Calculated properties

We ran r2SCAN meta-GGA on AsN₂V₄Zn (P6̄m2, No. 187) and found that its E_f is -0.77 eV per atom.